Simulation summary

[r²SCAN] LaAuIn2 (Cmcm): bare conduction-electron plasma energy Ep = 3.24 eV, minimum unscreened plasma energy over polarizations = 3.05 eV, lowest plasmon excitation energy = 12.01 eV, Q_LSP (−ε′/ε″) at 633 nm = 0.05, fraction of incident sunlight absorbed by an opaque specimen = 41 %, visible light transmittance of a 10 nm film = 18 %
[r²SCAN] tetragonal NaAg2BiO4 (P4/nmm): bare conduction-electron plasma energy Ep = 1.74 eV, minimum unscreened plasma energy over polarizations = 1.03 eV, fraction of incident sunlight absorbed by an opaque specimen = 72 %, visible light transmittance of a 10 nm film = 73 %, spectral width of the hyperbolic regime = 0.00 eV, average interband ε₂ between 800 and 2500 nm = 9.5
[r²SCAN] Sc3Rh4P4 (Immm): bare conduction-electron plasma energy Ep = 3.08 eV, minimum unscreened plasma energy over polarizations = 1.96 eV, lowest plasmon excitation energy = 19.65 eV, fraction of incident sunlight absorbed by an opaque specimen = 51 %, visible light transmittance of a 10 nm film = 22 %, spectral width of the hyperbolic regime = 0.00 eV
[r²SCAN] tetragonal LaCuAl3 (I-4m2): bare conduction-electron plasma energy Ep = 4.27 eV, minimum unscreened plasma energy over polarizations = 3.65 eV, lowest plasmon excitation energy = 13.58 eV, fraction of incident sunlight absorbed by an opaque specimen = 42 %, visible light transmittance of a 10 nm film = 18 %, spectral width of the hyperbolic regime = 0.00 eV
[r²SCAN] tetragonal HfPd9Sb2 (P4/mmm): bare conduction-electron plasma energy Ep = 3.09 eV, minimum unscreened plasma energy over polarizations = 1.92 eV, fraction of incident sunlight absorbed by an opaque specimen = 42 %, visible light transmittance of a 10 nm film = 16 %, spectral width of the hyperbolic regime = 0.00 eV, average interband ε₂ between 800 and 2500 nm = 37
[r²SCAN] tetragonal YAg2 (I4/mmm): bare conduction-electron plasma energy Ep = 4.56 eV, minimum unscreened plasma energy over polarizations = 4.26 eV, lowest plasmon excitation energy = 10.64 eV, fraction of incident sunlight absorbed by an opaque specimen = 48 %, visible light transmittance of a 10 nm film = 25 %, spectral width of the hyperbolic regime = 0.00 eV
[r²SCAN] L11 CoPt: bare conduction-electron plasma energy Ep = 7.01 eV, minimum unscreened plasma energy over polarizations = 5.49 eV, Q_LSP (−ε′/ε″) at 633 nm = 0.52, fraction of incident sunlight absorbed by an opaque specimen = 29 %, visible light transmittance of a 10 nm film = 17 %, spectral width of the hyperbolic regime = 0.00 eV
[r²SCAN] orthorhombic Zr3SnP (Cmcm): bare conduction-electron plasma energy Ep = 2.88 eV, minimum unscreened plasma energy over polarizations = 2.43 eV, lowest plasmon excitation energy = 17.14 eV, fraction of incident sunlight absorbed by an opaque specimen = 48 %, visible light transmittance of a 10 nm film = 29 %, spectral width of the hyperbolic regime = 0.00 eV
[r²SCAN] rhombohedral Ca3Ag7Al2 (R-3m): bare conduction-electron plasma energy Ep = 4.28 eV, minimum unscreened plasma energy over polarizations = 3.94 eV, lowest plasmon excitation energy = 8.69 eV, Q_LSP (−ε′/ε″) at 633 nm = 1.5, fraction of incident sunlight absorbed by an opaque specimen = 23 %, visible light transmittance of a 10 nm film = 41 %
[r²SCAN] hexagonal BaPt2In (P63/mmc): bare conduction-electron plasma energy Ep = 4.52 eV, minimum unscreened plasma energy over polarizations = 2.00 eV, lowest plasmon excitation energy = 9.83 eV, Q_LSP (−ε′/ε″) at 633 nm = 0.42, fraction of incident sunlight absorbed by an opaque specimen = 42 %
[r²SCAN] Ti3Sn (Pm-3m): bare conduction-electron plasma energy Ep = 3.42 eV, lowest plasmon excitation energy = 16.82 eV, Q_LSP (−ε′/ε″) at 633 nm = 0.05, fraction of incident sunlight absorbed by an opaque specimen = 44 %, visible light transmittance of a 10 nm film = 24 %, average interband ε₂ between 800 and 2500 nm = 35
[r²SCAN] L10 PtZn (P4/mmm): bare conduction-electron plasma energy Ep = 7.61 eV, minimum unscreened plasma energy over polarizations = 6.84 eV, lowest plasmon excitation energy = 16.25 eV, Q_LSP (−ε′/ε″) at 633 nm = 0.39, fraction of incident sunlight absorbed by an opaque specimen = 34 %, visible light transmittance of a 10 nm film = 31 %